Computed values

| crystal | symmetry | case | theory | remark | result |
|---|---|---|---|---|---|
| monoclinic Cs₂KLaF₆ | P2₁/c | - | DFT (r2SCAN) | - | Bader partial charge averaged over Cs sites 0.92 e; Bader partial charge averaged over K sites 0.89 e; Bader partial charge averaged over La sites 2.30 e; Bader partial charge averaged over F sites -0.84 e |
| monoclinic Sr₂Bi₂O₂S₃ | C2/m | V_S, 4i Wyckoff site with reduced coordinates (0.37, 0, 0.29) | DD-RSH-CAM | further charges may be stable | transition level (0/2+) above Ev 1.40 eV; transition level (0/2+) below Ec 0.86 eV; transition level (2-/0) above Ev 1.88 eV; transition level (2-/0) below Ec 0.38 eV |
| Mg6Ir2Cu | P-3m1 | - | SCAN | - | formation enthalpy -0.33 eV atom⁻¹ |
| triclinic Sb₄Ta₂O₁₁ | P-1 | ε_biax = -1.5% in the (001) plane | DFT (r2SCAN) | doubtful | electron effective mass 1.50 m_e |